First-principles data

Formula	Space group	Theory	Result
Cd2TlKCl6	C2/c, #15	r2SCAN+rVV10	DOS-weighted average of E − E_VBM over occupied Cd 4d states -7.25 eV; per-atom electron population of the occupied Cl(3p) states 5.6; DOS-weighted average of E − E_VBM over occupied Cl 3p states -1.92 eV
Co2Tl3KCl8	P-3m1, #164	r2SCAN+U+rVV10	DOS-weighted average of E − E_VBM over occupied Co 3d states -2.68 eV; per-atom electron population of the occupied Cl(3p) states 5.6; DOS-weighted average of E − E_VBM over occupied Cl 3p states -1.71 eV
ReTlKBr6	P-31c, #163	r2SCAN+rVV10	DOS-weighted average of E − E_VBM over occupied Re 5d states -2.75 eV; per-atom electron population of the occupied Br(4p) states 5.4; DOS-weighted average of E − E_VBM over occupied Br 4p states -2.17 eV
In2SrAs2	P63/mmc, #194	r2SCAN+rVV10	DOS-weighted average of E − E_VBM over occupied As 4p states -2.99 eV
K2In2Se3	C2/m	r2SCAN+rVV10	DOS-weighted average of E − E_VBM over occupied Se 4p states -2.00 eV
CrPb2Cl6	P21/c, #14	r2SCAN+U+rVV10	DOS-weighted average of E − E_VBM over occupied Cl 3p states -3.26 eV
GaBa2SiP	P21/m, #11	r2SCAN+rVV10	DOS-weighted average of E − E_VBM over occupied Si 3p states -1.48 eV; per-atom electron population of the occupied P(3p) states 4.6; DOS-weighted average of E − E_VBM over occupied P 3p states -1.84 eV
C18H14ClP	P-1, #2	r2SCAN+rVV10	DOS-weighted average of E − E_VBM over occupied Cl 3p states -3.47 eV